Calculations on Ba2LuInSe5 (Cmc21) with r²SCAN with spin–orbit coupling yield a magnitude of the valence-band spin splitting of 0.00 meV, a VB spin-splitting coefficient α of 0.16 eV Å, a SOC-induced conduction-band spin splitting of 0.00 meV and a linear spin-splitting coefficient of the conduction band of 0.14 eV Å.
Calculations on La1 Mg2 Sn2 Zn2 (R3̄m, no. 166) with DFT-r2SCAN yield an absolute value of eQV_zz/h at the magnesium nucleus of 1.84 MHz, a highest ν_NQR(Mg) of 0.552 MHz, a zinc electric field gradient (V_zz) of -1.67 ×10²¹ V/m², an asymmetry parameter η of the Zn EFG tensor of 0.00, an absolute value of eQV_zz/h at the zinc nucleus of 4.94 MHz and a highest ν_NQR(Zn) of 1.48 MHz.
Calculations on La1 Rh1 Se3 (Pnma, no. 62) with r²SCAN+rVV10 yield a G-modulus of 42 GPa and a modulus of elasticity of 110 GPa.
With DFT-r2SCAN, we obtain for Al1 Ca1 F6 Na1 (P321, no. 150) (remark: signs depend on the cell's orientation) an e11 of -0.02 C/m² and an e14 of 0.02 C/m².
Calculations on the Sb_Sn defect in Ca1 F6 Sn2 (P1̄, no. 2) (2i position, fractional coordinates 0.49, 0.24, 0.13) with DFT-HSE06 (remark: further charges may be stable) yield a transition level (+/3-) above E_v of 3.16 eV and a transition level (+/3-) below E_c of 1.13 eV.
With DD-RSH-CAM, we obtain for ZnGa2S2TeSe (P1) an absorption edge at α = 10 μm⁻¹ of 3.428 eV, a reflectivity at 589 nm of 21.04 %, a refractive index at a wavelength of 589 nm of 2.695, a k at 589 nm of 0.000, a refractive index at a wavelength of 193 nm of 2.686 and a k at 193 nm of 1.999.
Calculations on rocksalt scandium(III) nitride (-1.5% (110) biaxial strain) with optB88-vdW yield a lowest zone-center optical phonon frequency (negative if imaginary) of 285.5 cm-1.
Calculations on LaIr3 (R-3m) with r²SCAN+D3 yield a net spin moment of 0.0 μ_B/atom.
Calculations on Ni5 Pt2 (C2/m, no. 12) with DFT-HSE06 yield a calculated band gap of 0.0 eV.
With DFT-HSE06, we obtain for S1 Se5 Sn2 Zr1 (P3m1, no. 156) (remark: doubtful: it includes the strain energy of another functional's geometry) a ΔH_f of -0.8 eV/atom.
Calculations on CdGeAsP (Cc) with DFT-r2SCAN yield a Cd phonon band center of 100 cm-1, a Ge phonon band center of 188 cm-1, an As phonon band center of 175 cm-1 and a P phonon band center of 292 cm-1.
Calculations on amorphous Ti37Zr27B20Si16 with DFT-r2SCAN (remark: a learned potential made the glass; this method failed its lab check) yield a thermal conductivity at 600 K of 7.59 W/(m K).
Calculations on the Ta(110)/As₂Te₃(201) interface with r²SCAN+rVV10 (remark: this method failed a lab check: work of separation) yield an interfacial work of separation of 2.88 J/m^2.
With DFT-r2SCAN, we obtain for cubic double perovskite Sr₂MnTeO₆ (remark: not the ground state) a mean atomic volume of 13 A^3/atom.
With DFT-r2SCAN, we obtain for ximengite (bismuth orthophosphate) a most intense Raman peak of 206 cm-1, an area percentage of the strongest Raman peak of 28, a Raman efficiency of the strongest peak of 190 ×10⁻⁹ per cm per sr, a Raman scattering efficiency integrated over the whole spectrum of 670 ×10⁻⁹ per cm per sr and an average electronic dielectric constant of 3.41.
With DFT-r2SCAN, we obtain for Ge_Si-Ge_Si in α-quartz silicon(IV) oxide (remark: Ge_Si–Ge_Si(-2) has rearranged away from the named sites; some electrons of Ge_Si–Ge_Si(-2) may be the host's own; the host may rearrange around Ge_Si–Ge_Si(-2)) a metastable double acceptor level (-/2-) above E_v of 6.13 eV.
Calculations on TiCoPtAl (I-4m2) with SOGGA11 yield a mean atomic volume of 14 A^3/atom.
Calculations on NbNiSe2 (Pmna) with r²SCAN+rVV10 yield an interlayer slip barrier per unit area of 4.26 meV/Å² and a barrier height for layer gliding (at the higher-barrier gap where there are two) of 4.26 meV/Å².
With DFT-r2SCAN, we obtain for Ni3 Sb1 (Pm3̄m, no. 221) a nickel electric field gradient (V_zz) of -5.64 ×10²¹ V/m², an asymmetry parameter η of the Ni EFG tensor of 0.00, an absolute value of eQV_zz/h at the nickel nucleus of 22.1 MHz, a highest ν_NQR(Ni) of 11.1 MHz and an antimony electric field gradient (V_zz) of 0.00 ×10²¹ V/m².
Calculations on Ge1 Mn2 W1 (P4/mmm, no. 123) (+2.25% (001) biaxial strain) with DFT-PBEsol yield an electronic density of states near the Fermi level (within about 0.2 eV) of 0.506 states/eV per atom, a ⟨v_F⟩ of 3.123 10⁵ m/s, an elastic strain energy of 17.29 meV atom⁻¹ and a mean biaxial stress (tension positive) of 9.559 GPa.
Calculations on positive charge carriers (holes) in Ba1 N2 Zr1 (P4/nmm, no. 129) with HSE06 with spin–orbit coupling yield a Seebeck coefficient α for a doping density of 1e+18/cm³ at 900 K of 741 uV/K, a Seebeck coefficient α for a doping density of 1e+19/cm³ at 900 K of 544 uV/K, a Seebeck coefficient α for a doping density of 1e+20/cm³ at 900 K of 352 uV/K and a Seebeck coefficient α for a doping density of 1e+21/cm³ at 900 K of 183 uV/K.
With DFT-r2SCAN, we obtain for Tb2Pd2In (P4/mbm) a root-mean-square Fermi velocity of 0.49 ×10⁶ m/s, a logarithmic moment ω_ln of the Eliashberg function of 9.4 meV, a λ-weighted rms phonon frequency √⟨ω²⟩ of 11 meV, a λ⟨(ħω)²⟩ of 47 meV², a λ-weighted median phonon energy of 9.8 meV and an energy of the highest-frequency phonon mode of 20 meV.
With r²SCAN+rVV10, we obtain for Cd1 Cl1 F2 Tl1 (P4mm, no. 99) a ΔH_f of -1.9 eV/atom.
Calculations on the In_Ag defect in chalcopyrite AISe (I4̄2d, no. 122) with r²SCAN+rVV10 with HSE06 band edges (remark: further charges may be stable) yield a double donor level (2+/+) above E_v of 0.89 eV, a double donor level (2+/+) below E_c of 0.04 eV, a donor level (+/0) above E_v of 0.92 eV and a donor level (+/0) below E_c of 0.01 eV.